| Formula | Space group | Method | Remark | Result |
|---|---|---|---|---|
| AgRuO₃ | R3̄c | PBE | - | density 6.47 g/cm³; energy above competing phases 29 meV/atom; cohesive energy 4.37 eV/atom |
| NbCoCuAl | P4mm | MACE-MPA-0 (machine-learned potential) | without LO-TO splitting | highest zone-center phonon 298 cm-1 |
| hexagonal K₃Sb | - | PBE+D3 | - | electron effective mass 0.12 m_e |
| K₈Ni₂Mo₃O₁₆ | P1̄ | r²SCAN+U | - | formation energy -1.89 eV/atom |